Ba23Sr6CuO30 [P1, triclinic] / PBE0 / volume of the unit cell: 1208 Å³ / number of formula units Z: 1 / volume per atom: 20.13 Å³
ZrZn3 [P63/mmc, hexagonal] / MACE-MPA-0 (machine-learned potential) / volume of the unit cell (Z = 2): 132.4 Å³
Li4ZnGa [Cmcm] / r²SCAN / cell volume V: 359.8 Å³ / number of formula units Z: 4 / volume per atom: 14.99 Å³
K4ZnAs2 [R-3m] / PBEsol / volume of the unit cell (hexagonal axes): 748.4 Å³ / number of atoms in the cell: 21 / volume per atom: 35.64 Å³
L10 PdPt [P4/mmm] / PBEsol / conventional cell volume (Z = 1): 29.45 Å³
calcium selenate [I41/a, tetragonal] / r²SCAN / volume of the unit cell: 298.9 Å³ / number of formula units Z: 4
D019 Ti3Ga [P63/mmc] / r2SCAN+rVV10 / unit cell volume (Z = 2): 128.2 Å³
BaMg2 [P63/mmc] / PBE / volume of the unit cell: 406.9 Å³ / number of atoms in the cell: 12 / volume per atom: 33.91 Å³
Co3Cu4Ti [P3m1] / SevenNet-0 (machine-learned potential) / cell volume V (Z = 1): 95.44 Å³
CdGeCl4 [C2/m, monoclinic] / rev-vdW-DF2 / unit cell volume (Z = 2): 303.2 Å³
Ga2AsCl [Pmn21, orthorhombic] / PBEsol (remark: doubtful: the cell's symmetry or starting geometry may have kept it from a lower structure) / unit cell volume: 167.8 Å³ / number of atoms in the cell: 8
PaCoGe [C2/m, monoclinic] / r²SCAN / unit cell volume: 219.0 Å³ / number of atoms in the cell: 12
hafnium titanate [P21/m, monoclinic] / PET-OMat-S (machine-learned potential) / volume of the conventional unit cell (12 atoms): 226.7 Å³
Ba3FeNb2O9 [P-3m1, trigonal] / PBEsol / unit cell volume: 200.4 Å³ / number of formula units Z: 1
LiAgSe [Cmme] / PBEsol / unit-cell volume: 253.1 Å³ / number of formula units Z: 4
NaBeAs [P4/nmm, tetragonal] / PBE / unit cell volume: 105.2 Å³ / number of atoms in the cell: 6 / volume per atom: 17.54 Å³
inverse Heusler Fe2CoSi [F-43m, cubic] / r²SCAN / volume of the conventional unit cell (16 atoms): 172.6 Å³
Zn2SSe [P4/mmm, tetragonal] / LDA / unit cell volume: 66.53 Å³ / number of atoms in the cell: 4
Cs3TaSeTe3 [R3m, rhombohedral] / r²SCAN / volume of the conventional unit cell (hexagonal axes): 1143 Å³ / number of formula units Z: 3
Ba2Au6Ge3 [P-62m, hexagonal] / PBEsol / unit cell volume (11 atoms): 245.3 Å³
La4As3Sb [Cmmm, orthorhombic] / PBEsol / unit cell volume: 475.9 Å³ / number of formula units Z: 2
Ti47CoGe48 [Pm] / r²SCAN / unit cell volume: 1528 Å³ / number of atoms in the cell: 96
Ag4TeSe2 [P1, triclinic] / r²SCAN / cell volume (Z = 2): 328.2 Å³ / volume per atom: 23.44 Å³
MgGeP2 [I-42d] / LDA / unit cell volume: 342.2 Å³ / number of formula units Z: 4
AlIn2Sb3 [Imm2] / PBEsol / unit-cell volume: 1233 Å³ / number of atoms in the cell: 48 / volume per atom: 25.69 Å³
SrSiP2 [C2/c, monoclinic] / r²SCAN / cell volume (Z = 16): 1475 Å³
C9H12BNO4 [P21] / r2SCAN+rVV10 / unit cell volume (54 atoms): 436.9 Å³ / volume per atom: 8.090 Å³
CsCl-type rhodium aluminide / PET-MAD-S 1.6 (machine-learned potential) / conventional cell volume: 26.48 Å³ / number of atoms in the cell: 2
TiMnFe4 [P3m1, trigonal] / r²SCAN / volume of the unit cell (Z = 1): 76.80 Å³
BiGaSe3 [R3m, rhombohedral] / HSE06+D3(BJ) / volume of the conventional unit cell (hexagonal axes, 15 atoms): 357.6 Å³
Pb(SeO3)2 [P21/c, monoclinic] / r2SCAN+rVV10 / cell volume: 281.3 Å³ / number of formula units Z: 2 / volume per atom: 15.63 Å³
CsLaIn2Cl6 [R3, rhombohedral] / MACE-MPA-0 (machine-learned potential) / conventional cell volume (hexagonal axes): 1196 Å³ / number of atoms in the cell: 30 / volume per atom: 39.87 Å³